## RbLaFe4As4 in No. 123
r2SCAN results
unit cell volume: 208.7 Å³
number of formula units Z: 1

## copper dialuminide in No. 71
LDA results
unit cell volume (6 atoms): 82.68 Å³
volume per atom: 13.78 Å³

## NbTaCSi in No. 25
r2SCAN results
volume of the conventional unit cell (Z = 1): 58.42 Å³

## Rh3In in No. 139
PBEsol results
cell volume: 118.6 Å³
number of atoms in the cell: 8

## NaO in P-6m2
SCAN results
volume of the unit cell: 48.92 Å³
number of atoms in the cell: 4
volume per atom: 12.23 Å³

## SrCaNi4As4 in No. 12
PBEsol results
volume of the unit cell: 331.7 Å³
number of formula units Z: 2

## Cd5Y in Cmmm
r2SCAN results
unit cell volume: 273.4 Å³
number of atoms in the cell: 12

## galena (PbS) in Fm-3m
SCAN+rVV10 results
conventional cell volume (8 atoms): 208.7 Å³

## K2TaBiO6 in No. 225
TM results
unit cell volume: 547.2 Å³
number of formula units Z: 4
volume per atom: 13.68 Å³

## SrCuP in No. 194
vdW-DF2 results
unit cell volume (6 atoms): 135.9 Å³
volume per atom: 22.65 Å³

## MgScGa2 in No. 123
MS-B86bl results
unit cell volume: 74.14 Å³
number of formula units Z: 1

## Ba3Ag2 in No. 139
r2SCAN+rVV10 results
unit cell volume: 386.3 Å³
number of atoms in the cell: 10